Calculated properties

[r²SCAN] NbNi6Ge in P-6m2: lightness in the CIE L*a*b* color space = 83, a* (CIELAB colour) = 1, b* = 1, C* value in CIELAB color space = 1
[r²SCAN] LaPtCuIn5 in Imm2: lightness in the CIE L*a*b* color space = 84, a* (CIELAB colour) = 0.00, b* = 2, C* value in CIELAB color space = 2
[r²SCAN] Ca3Pd4P4 in Immm: lightness in the CIE L*a*b* color space = 68, a* (CIELAB colour) = 4, b* = 2, C* value in CIELAB color space = 5
[r²SCAN] NdRu2Ge2 in I4/mmm: lightness in the CIE L*a*b* color space = 73, a* (CIELAB colour) = 2, b* = 6, C* value in CIELAB color space = 7
[r²SCAN] TiFe4Pd in F-43m: lightness in the CIE L*a*b* color space = 82, a* (CIELAB colour) = -1, b* = 7, C* value in CIELAB color space = 7
[r²SCAN] NbNi4Pd in F-43m: lightness in the CIE L*a*b* color space = 82, a* (CIELAB colour) = 2, b* = -2, C* value in CIELAB color space = 3
[r2SCAN+rVV10] RuSe2 in C2/m: lightness in the CIE L*a*b* color space = 74, a* (CIELAB colour) = -2, b* = 0.00, C* value in CIELAB color space = 2
[r²SCAN] ScRh2Ge in Cmcm: lightness in the CIE L*a*b* color space = 74, a* (CIELAB colour) = 1, b* = 5, C* value in CIELAB color space = 5
[r²SCAN] YRh6Zn5 in Immm: lightness in the CIE L*a*b* color space = 77, a* (CIELAB colour) = 1, b* = 2, C* value in CIELAB color space = 3
[r2SCAN+U+rVV10] HgMnF2 in R-3m: lightness in the CIE L*a*b* color space = 65, a* (CIELAB colour) = 0.00, b* = 1, C* value in CIELAB color space = 1
[r²SCAN] Sc2CrAuC in P4/mmm: lightness in the CIE L*a*b* color space = 71, a* (CIELAB colour) = -1, b* = 3, C* value in CIELAB color space = 4
[r²SCAN] V3AlH3 in Pm-3n: lightness in the CIE L*a*b* color space = 83, a* (CIELAB colour) = -2, b* = 2, C* value in CIELAB color space = 2
[r²SCAN] Hf2ZrSnN in Cmcm: lightness in the CIE L*a*b* color space = 74, a* (CIELAB colour) = 1, b* = 7, C* value in CIELAB color space = 7
[r²SCAN] ScMg2Ag in F-43m: lightness in the CIE L*a*b* color space = 74, a* (CIELAB colour) = 2, b* = 1, C* value in CIELAB color space = 3
[r²SCAN] Sc5MgPt6 in Immm: lightness in the CIE L*a*b* color space = 80, a* (CIELAB colour) = 0.00, b* = 35, C* value in CIELAB color space = 35
[r²SCAN] Sc8Co2Ru in C2/m: lightness in the CIE L*a*b* color space = 77, a* (CIELAB colour) = -1, b* = -2, C* value in CIELAB color space = 2
[r²SCAN] DyPtAs in P63/mmc: lightness in the CIE L*a*b* color space = 72, a* (CIELAB colour) = 1, b* = 3, C* value in CIELAB color space = 3
[r²SCAN] Ir2ZrGe in Cmcm: lightness in the CIE L*a*b* color space = 77, a* (CIELAB colour) = -1, b* = 3, C* value in CIELAB color space = 4
[r²SCAN] Ba2AgAu3Sn4 in P-4m2: lightness in the CIE L*a*b* color space = 74, a* (CIELAB colour) = 2, b* = -2, C* value in CIELAB color space = 3
[r²SCAN] MoRhIr2 in Ama2: lightness in the CIE L*a*b* color space = 84, a* (CIELAB colour) = 0.00, b* = -2, C* value in CIELAB color space = 2
[r²SCAN] Ba2Au4In3Sn in P-4m2: lightness in the CIE L*a*b* color space = 85, a* (CIELAB colour) = -1, b* = 7, C* value in CIELAB color space = 7
[r²SCAN] YRhIn in P-62m: lightness in the CIE L*a*b* color space = 75, a* (CIELAB colour) = -1, b* = -5, C* value in CIELAB color space = 6
[r²SCAN] Sr2Au6InAl in C2/m: lightness in the CIE L*a*b* color space = 84, a* (CIELAB colour) = 1, b* = 0.00, C* value in CIELAB color space = 1
[r²SCAN] Ac5TlAl5 in P-6m2: lightness in the CIE L*a*b* color space = 82, a* (CIELAB colour) = 0.00, b* = 0.00, C* value in CIELAB color space = 1